Simulation summary

Calculations on LiAuF6 (R-3) with r2SCAN (remark: without LO-TO splitting) yield a highest optical phonon frequency at Γ of 627 cm^-1. With PBEsol, we obtain for MnCoPd2Ni2 (P2/m) (+1.5% [010] uniaxial strain, lateral dimensions fixed) a magnetic moment per atom of 1.18 Bohr magnetons per atom. Calculations on La4CuMn3O12 (P-1) with r²SCAN+U yield a free-carrier plasma frequency of 1.04 eV, a square root of the mean-square Fermi velocity of 2.61 ×10⁵ m/s, a bulk resistivity × electron mean free path of 127 ×10⁻¹⁶ Ω m², a plasma frequency along the direction where it is lowest of 0.55 eV, a largest principal plasma frequency of 1.42 eV and a ρλ along the most favorable axis of 74.4 ×10⁻¹⁶ Ω m². Calculations on NbCoB3 (Cmcm) with r2SCAN yield a formation energy from the elements of -0.56 eV atom⁻¹.